{"formula": "MoO2Cl2", "sg": "#26", "xc": "rev-vdW-DF2", "cell volume V [Å³]": 239.2, "number of formula units Z": 2}
{"formula": "BAl2Sb2As", "sg": "P3m1", "xc": "PBEsol", "cell volume V (Z = 1) [Å³]": 143.7, "volume per atom [Å³]": 23.96}
{"formula": "ScCrC2", "sg": "#129", "xc": "PBEsol", "cell volume V [Å³]": 81.55, "number of atoms in the cell": 8}
{"formula": "zinc blende CdTe", "sg": "#216", "xc": "PET-MAD-S 1.6+D3(BJ) (machine-learned potential)", "cell volume V (Z = 4) [Å³]": 276.1}